Simulation summary

r2SCAN meta-GGA gives K2CsB4PO10 (space group P-1, No. 2) an effective mass of electrons of 0.57 m_0. r2SCAN+rVV10 gives CsLiPbSe2 (space group C2/m) an effective mass of electrons of 0.48 m_0. r2SCAN meta-GGA predicts that ordered K1.5Na1.5NO4 (space group Pbcn, No. 60) has an effective mass of electrons of 0.52 m_0. HISS gives SnF4 (space group C2/c) an effective mass of electrons of 0.56 m_0. r2SCAN+rVV10 predicts that SnAg2BaSe2S2 (space group C2, No. 5) has an effective mass of electrons of 0.30 m_0. r2SCAN meta-GGA predicts that elpasolite Rb2NaAlF6 (space group Fm-3m) has an effective mass of electrons of 0.50 m_0. r2SCAN meta-GGA gives PaNa5O5 (space group C2/m, No. 12) an effective mass of electrons of 0.71 m_0. HSE06 hybrid DFT gives SnPb2MgTe3S (space group Pm, No. 6) (remark: doubtful) an effective mass of electrons of 0.26 m_0. TASK gives Cs2NaIrO6 (space group Fm-3m) an effective mass of electrons of 1.30 m_0. r2SCAN+rVV10 gives AlKRb2Cl6 (space group Fm-3m, No. 225) an effective mass of electrons of 0.41 m_0. r2SCAN+rVV10 predicts that Rb6Sn5I6F10 (space group C2/m) has an effective mass of electrons of 0.28 m_0. r2SCAN+rVV10 gives Al2BaAs2 (space group P21/c, No. 14) an effective mass of electrons of 0.54 m_0.